AgAl₃As₂Te₂ [P4̄m2, no. 115], antisite tellurium on the aluminum sublattice (Te_Al), 2f site at (0.5, 0.5, 0.28); DFT-HSE06; transition level ε(0/+1) measured from the VBM 0.33 eV; transition level ε(0/+1) measured down from the CBM 1.20 eV; transition level ε(−1/0) measured from the VBM 0.44 eV; transition level ε(−1/0) measured down from the CBM 1.10 eV; transition level ε(−2/−1) measured from the VBM 1.38 eV; transition level ε(−2/−1) measured down from the CBM 0.16 eV
CaScO(AsO4) [C2/c]; r2SCAN shifted to the HSE06 gap; long-wavelength limit of the optical refractive index n∞ 1.81; high-frequency relative permittivity 3.28; real part of the complex refractive index at 589 nm 1.84; birefringence Δn at long wavelengths 0.122; birefringence (λ = 589 nm) 0.132; Abbe number Vd 44
Ni₂Mo₃O₈ [P6₃mc, no. 186], neutral oxygen vacancy (V_O) (next to 3 Mo), 26-atom host supercell; SOGGA11; net spin magnetisation per cell 8 Bohr magnetons; largest on-site spin moment 1.564 Bohr magnetons
Y₄Sb₃Te₃ [P4mm, no. 99]; r2SCAN+rVV10; ρ 6.22 g/cm³; decomposition energy (negative if stable) 44 meV per atom; cohesive energy 4.72 eV per atom; N(EF) 0.24 per eV per atom
BaTeSe₃ [P2₁/c, no. 14]; DFT-HSE06; computed Eg^SOC 0.00 eV
CaCr2O5 [P21/m]; DFT-r2SCAN (remark: not the ground state; doubtful: this method may have relaxed the cell to another structure than the given one); total magnetic moment per atom 0.09 μB/atom
CaRh₄Ga₂Si [R3̄m, no. 166]; DFT-r2SCAN; E_form -0.71 eV per atom
Nb5Ru6Au [Immm]; DFT-r2SCAN; DOS at the Fermi level 0.84 per eV per atom
Cu₂ZnGeSe₂S₂ [Pmn2₁, no. 31]; DFT-r2SCAN; E_form -0.50 eV per atom
hexagonal Rb₃Bi, n-type conduction; r2SCAN + spin-orbit coupling (remark: The undoped crystal's own electrons and holes change the coefficient by 10 μV/K or more up to 10¹⁸ per cm³ at 300 K, up to 10¹⁹ at 600 K and up to 10¹⁹ at 900 K, and the second set's often at heavier doping and lower temperature too. Those values hang on the overlap, and on giving electrons and holes the same relaxation time. r2SCAN can close a real gap. HSE06 gives these bands no gap); maximum power factor divided by relaxation time at 600 K 2.8 ×10¹⁰ W/(m K² s); maximum power factor divided by relaxation time at 900 K 6.0 ×10¹⁰ W/(m K² s)
CsHO [Cmc2₁, no. 36], ε_biax = +3% in the (001) plane; DFT (LDA) (remark: without LO-TO splitting); highest phonon wavenumber at q = 0 (without LO–TO splitting) 2902 cm-1
Sr₃Pd₂O₆ [C2/c, no. 15]; DFT-r2SCAN; bulk modulus B 107 GPa
silver orthovanadate (Ag₃VO₄) [C2/c, no. 15], (312̄) face, O termination above 2 O, from the bulk band edges; DFT-r2SCAN; surface ionization energy 5.55 eV
Zr₂TiC₃ [P3̄m1, no. 164]; DFT-r2SCAN; imaginary dielectric function ε2 (interband only) at 0.5 eV 33; imaginary dielectric function ε2 (interband only) at 0.75 eV 33; imaginary dielectric function ε2 (interband only) at 1 eV 25; imaginary dielectric function ε2 (interband only) at 1.25 eV 20; imaginary dielectric function ε2 (interband only) at 1.5 eV 18; imaginary dielectric function ε2 (interband only) at 2 eV 16
Sr2BiSbO2S3 [P-1], P-1 order with 60% unlike pairs; DFT-PBEsol (remark: doubtful: it relaxed to a cell whose proportions differ from the given one's by over 8%); relative energy E_rel (reference: Cm ordering) -0.564 meV per atom
CsO3 [P21/c]; r2SCAN and HSE06; centre of the most intense infrared absorption band 868 cm-1; intensity of the strongest IR band 455 km/mol; summed IR intensity ΣI_IR 764 km/mol; highest polar longitudinal optical phonon frequency 1081 cm-1
NaBa₃BiO₆ [R3̄c, no. 167]; DFT-r2SCAN; E above hull 0.0 meV per atom; cohesive energy 4.70 eV per atom; ρ 6.45 g/cm³; ΔEf with SOC -2.251 eV per atom
BaHf(PO₄)₂ [C2/m, no. 12], potassium atom occupying a barium lattice site (K_Ba); DFT-HSE06 (remark: further charges may be stable); transition level ε(−1/0) measured from the VBM 0.65 eV; transition level ε(−1/0) measured down from the CBM 6.17 eV
Sr₂In₃Bi₃ [Pmmm, no. 47]; r2SCAN+rVV10; Bader volume averaged over Sr sites 19.7 Å^3; Bader volume averaged over In sites 29.9 Å^3; Bader volume averaged over Bi sites 37.2 Å^3
MgO(100)/MgGeP₂(101) junction; r2SCAN+rVV10 with HSE06 band edges; valence band lineup (film measured from the substrate) -2.43 eV; conduction band lineup (film measured from the substrate) 2.18 eV
C₁₄H₁₄BrNO₅ [P2₁, no. 4]; r2SCAN+rVV10; mean net atomic charge of C from Bader analysis 0.20 e; mean net atomic charge of H from Bader analysis 0.10 e; mean net atomic charge of O from Bader analysis -0.91 e; mean net atomic charge of N from Bader analysis 0.42 e; mean net atomic charge of Br from Bader analysis -0.09 e
SrNiRu₂O₈ [C2/m, no. 12]; DFT-HSE06; computed band gap 2.13 eV
NaFe(SeO₃)₂ [Pnma, no. 62]; r2SCAN+U shifted to the HSE06 gap; photon energy at which the direct absorption coefficient reaches 1 μm⁻¹ 3.42 eV; computed absorption onset relative to the band gap 0.04 eV; photon energy at which the direct absorption coefficient reaches 10 μm⁻¹ 3.69 eV; α_dir(589 nm) 0.00 per μm; limiting efficiency of a 0.5-micrometre-thick solar cell based on the direct absorption spectrum 1.6 %
Li₃AuO₂ [P4₂/mnm, no. 136]; DFT-r2SCAN; V/N 11.9 Å³ per atom